DFT results

r2SCAN+U gives Ba3Zr2VO9 (space group C2/m) an elastic modulus c44 of 102 GPa, an elastic modulus c55 of 106 GPa, an elastic modulus c66 of 99.3 GPa, an elastic modulus c15 of 12.1 GPa, an elastic modulus c25 of 0.2 GPa and an elastic modulus c35 of 4.9 GPa. r2SCAN and HSE06 gives GaRuSbO6 (space group P42nm) an elastic modulus c11 of 293 GPa, an elastic modulus c12 of 196 GPa, an elastic modulus c13 of 161 GPa, an elastic modulus c33 of 492 GPa, an elastic modulus c44 of 124 GPa and an elastic modulus c66 of 217 GPa. r²SCAN gives Ba3Ir2Ga3 (space group Cmcm) an elastic modulus c11 of 74.5 GPa, an elastic modulus c12 of 29.6 GPa, an elastic modulus c13 of 47.6 GPa, an elastic modulus c22 of 38.0 GPa, an elastic modulus c23 of 33.7 GPa and an elastic modulus c33 of 85.9 GPa. r²SCAN predicts that Ca3Mg2Al4 (space group C2/m) has an elastic modulus c11 of 72.0 GPa, an elastic modulus c12 of 27.5 GPa, an elastic modulus c13 of 19.8 GPa, an elastic modulus c22 of 103 GPa, an elastic modulus c23 of 19.4 GPa and an elastic modulus c33 of 90.9 GPa. r²SCAN predicts that AuAl5S8 (space group F-43m) has an elastic modulus c11 of 126 GPa, an elastic modulus c12 of 82.2 GPa and an elastic modulus c44 of 54.4 GPa. r2SCAN+rVV10 predicts that Ba3SnS4 (space group Pmm2) has an elastic modulus c11 of 73.2 GPa, an elastic modulus c12 of 27.2 GPa, an elastic modulus c13 of 45.2 GPa, an elastic modulus c22 of 52.5 GPa, an elastic modulus c23 of 11.7 GPa and an elastic modulus c33 of 72.1 GPa. r²SCAN predicts that TaNi4Ga (space group C2/m) has an elastic modulus c11 of 357 GPa, an elastic modulus c12 of 169 GPa, an elastic modulus c13 of 118 GPa, an elastic modulus c22 of 335 GPa, an elastic modulus c23 of 142 GPa and an elastic modulus c33 of 378 GPa. r2SCAN+rVV10 gives Y6BiAs3P2 (space group C2/m) an elastic modulus c46 of -8.9 GPa.